Calculated properties

compound & symmetry & method & conventional cell volume [Å³] & number of atoms in the cell \\
\hline
BaZnF4 & Cmc21 & r²SCAN+D4 & 352.3 & 24 \\